Compound	Space group	Functional	Result
La2ZrO5	P2_1/c	r²SCAN	unit cell volume 455.0 Å³; number of formula units Z 4
Ba2Ag2AsBi	P-6m2	HSE06	unit cell volume 185.1 Å³; number of atoms in the cell 6; volume per atom 30.85 Å³
Al5P4As	I-4	PBEsol	unit cell volume (20 atoms) 419.7 Å³; volume per atom 20.98 Å³
NaH4PO5	P21/m	PBEsol	unit cell volume 210.0 Å³; number of formula units Z 2
Nd2As4O9	P-1	r²SCAN	unit cell volume (Z = 2) 476.7 Å³; volume per atom 15.89 Å³
Ba2SnGeO6	P2_1	MACE-MPA-0 (machine-learned potential)	unit cell volume 369.8 Å³; number of formula units Z 2
B2 TiRu	Pm-3m	PET-OMAD-S (machine-learned potential)	unit cell volume 28.21 Å³; number of atoms in the cell 2
ZrGeO4	C2221	MACE-MPA-0 (machine-learned potential)	unit cell volume 634.5 Å³; number of formula units Z 4; volume per atom 26.44 Å³
Hf4Zr4CN	C2/m	PBEsol	unit cell volume (20 atoms) 365.5 Å³
Pd10ZnIn	C2/m	MACE-MPA-0 (machine-learned potential)	unit cell volume 376.4 Å³; number of atoms in the cell 24
MnFe2	Fmmm	PBE	unit cell volume 134.4 Å³; number of formula units Z 4; volume per atom 11.20 Å³
HgCdTeSe	R3m	r2SCANh	unit cell volume (hexagonal axes, 12 atoms) 383.0 Å³; volume per atom 31.92 Å³